* Ba<sub>2</sub>IrO<sub>4</sub> (P2<sub>1</sub>/c): r²SCAN ΔE<sub>hull</sub> 67 meV atom⁻¹, energy of cohesion 5.30 eV atom⁻¹, density 6.89 g/cm³, spin-orbit-corrected formation energy per atom -2.077 eV atom⁻¹
* Mg5Zn2Sn (I4/mcm): r²SCAN Re(ε) at 633 nm -23, imaginary part of the dielectric function at 633 nm 22
* monoclinic HfO2 (P21/c), Al on Hf's site next to Ca on Hf's site: HSE (remark: the host may rearrange around Al_Hf–Ca_Hf(0); the host may rearrange around Al_Hf(+1); the host may rearrange around Ca_Hf(0)) binding energy E<sub>b</sub> for Fermi level at the host's own trapped hole's level (> 0 is attractive) 0.80 eV
* RbKTiO<sub>2</sub>(O<sub>2</sub>) (Cc): derived from HSE06, and from the study of self-trapping (r2SCAN, with the carrier's self-interaction removed), with any spin-orbit correction theoretical E<sub>g</sub> (incl. any SOC shift) − STH level depth 2.18 eV
* MgZrO<sub>3</sub> (R3c), T/K = 300: r²SCAN median mean free path Λ of thermal energy carriers 50 nm, thermal-conductivity-weighted median phonon group velocity 4.0 km s⁻¹, median relaxation time τ of the heat carriers 12 ps
* TlHgPuCl<sub>6</sub> (P-31c): r2SCAN+U magnetic moment per atom 0.56 μB per atom
* La<sub>2</sub>Mg<sub>4</sub>RhPt (Amm2): r²SCAN volume-normalized absorption cross section of a small nanosphere in water (400–700 nm) 19 μm²/μm³, volume-normalized absorption cross section of a small nanosphere in water (700–1350 nm) 6.2 μm²/μm³
* K2MgZrSe2S2 (P2/m): PET-MAD-S 1.6 (machine-learned potential) transverse sound velocity v<sub>t</sub> of the polycrystalline aggregate 2.877 km s⁻¹, Θ<sub>D</sub> (elastic) 326.6 K
* Cu<sub>10</sub>Ge<sub>3</sub> (P6<sub>3</sub>/m): r²SCAN theoretical E<sub>gap</sub> 0.00 eV
* Y7In3N2 (Cmmm), (110) surface, ending in half a plane of In over Y and YN: r²SCAN workfunction 3.21 eV
* TlCuZrSe<sub>3</sub> (Cmcm): r2SCAN+rVV10 magnetic moment per atom 0.00 μB per atom
* Rh<sub>4</sub>B<sub>3</sub> (R-3m): r²SCAN elastic stiffness constant C<sub>11</sub> 389 GPa, elastic stiffness constant C<sub>12</sub> 214 GPa, elastic stiffness constant C<sub>13</sub> 236 GPa, elastic stiffness constant C<sub>33</sub> 292 GPa, elastic stiffness constant C<sub>44</sub> 156 GPa, elastic stiffness constant C<sub>14</sub> -27.9 GPa
* Ag<sub>3</sub>Sn (P6<sub>3</sub>/mmc): r²SCAN magnetic moment per atom 0.00 μB per atom
* Ca2Pd2Ag (Immm): r²SCAN root-mean-square displacement of Ca along one axis at 298 K 0.110 Å, root-mean-square displacement of Pd along one axis at 298 K 0.108 Å, root-mean-square displacement of Ag along one axis at 298 K 0.123 Å
* VNiSi (Pnma): MACE-MPA-0 (machine-learned potential) formation energy -0.58 eV atom⁻¹
* CaZn<sub>2</sub>(BO<sub>3</sub>)<sub>2</sub> (P-3): r2SCAN and r2SCAN+rVV10 ε<sub>s</sub> 8.9